Calculated properties

rev-vdW-DF2 run on orthorhombic MnTiO2Br2 (space group Pmm2) finished: unit cell volume = 111.9 Å³, number of formula units Z = 1
PBEsol run on cubic CaMgS2 (space group Fd-3m) finished: volume of the unit cell (Z = 16) = 1265 Å³
PBEsol run on tetragonal ordered Na0.5Li0.5GaTe2 (space group P-421m) (remark: doubtful) finished: unit cell volume = 497.8 Å³, number of atoms in the cell = 16, volume per atom = 31.11 Å³
r2SCAN run on CaBe2N2 (space group P4/mbm) finished: cell volume (Z = 8) = 424.8 Å³, volume per atom = 10.62 Å³
PBEsol run on W3Pt (space group Pm-3m) finished: cell volume (4 atoms) = 61.63 Å³
r2SCAN run on orthorhombic Ti2BeB3 (space group Imm2) finished: volume of the unit cell (Z = 2) = 108.7 Å³, volume per atom = 9.060 Å³
r2SCAN run on rhombohedral HfRh4Zn3 (space group R-3m) finished: unit cell volume (hexagonal axes) = 341.0 Å³, number of atoms in the cell = 24
r2SCAN run on orthorhombic Sc2Pd5Ge3 (space group Cmc21) finished: unit cell volume (Z = 4) = 654.8 Å³
r2SCAN run on monoclinic La3Pd2Ge4 (space group C2/m) finished: volume of the unit cell (Z = 2) = 419.0 Å³
SOGGA run on tetragonal La2Ni3ZnSb4 (space group P-4m2) finished: volume of the conventional unit cell = 201.0 Å³, number of formula units Z = 1
r²SCAN+D3(BJ) run on monoclinic BiAsTe3 (space group Cm) finished: volume of the unit cell (20 atoms) = 651.9 Å³
MACE-MPA-0 (machine-learned potential) run on Zn5SSe3Te (space group R3m) finished: cell volume V (hexagonal axes, 30 atoms) = 723.9 Å³
r²SCANh run on CaHg7Zn8S16 (space group P1) finished: unit cell volume (32 atoms) = 728.0 Å³, volume per atom = 22.75 Å³
HSE06 run on tetragonal RhPt5Ni4 (space group P4/mmm) finished: unit cell volume (10 atoms) = 137.9 Å³
HSE06 run on rhombohedral CsBiTe2 (space group R3m) finished: unit cell volume (hexagonal axes, Z = 3) = 493.3 Å³, volume per atom = 41.11 Å³
r²SCAN+rVV10 run on K4BeP2 (space group R-3m) finished: unit cell volume (hexagonal axes) = 663.2 Å³, number of atoms in the cell = 21
PBEsol run on rhombohedral YTlSe2 (space group R-3m) finished: unit-cell volume (hexagonal axes) = 333.4 Å³, number of atoms in the cell = 12, volume per atom = 27.78 Å³
r²SCAN+rVV10 run on cubic In8As7P (space group F-43m) finished: cell volume = 1777 Å³, number of formula units Z = 4, volume per atom = 27.77 Å³
rVV10 run on Sr2IrNi (space group R3m) finished: cell volume V (hexagonal axes, Z = 3) = 367.7 Å³
PBEsol run on rhombohedral Sc4HfAl2 (space group R-3m) finished: cell volume V (hexagonal axes) = 437.7 Å³, number of atoms in the cell = 21
r2SCAN run on orthorhombic MnNiGe (space group Pnma) finished: conventional cell volume (12 atoms) = 158.4 Å³, volume per atom = 13.20 Å³
r²SCAN+rVV10 run on La3MgN (space group Cmmm) finished: unit cell volume (20 atoms) = 551.2 Å³, volume per atom = 27.56 Å³
r2SCAN run on rhombohedral Cd4MgS5 (space group R3m) finished: unit-cell volume (hexagonal axes) = 745.1 Å³, number of formula units Z = 3
r²SCAN+rVV10 run on tetragonal lithium aluminum telluride (space group I-42d) finished: cell volume V = 474.4 Å³, number of atoms in the cell = 16, volume per atom = 29.65 Å³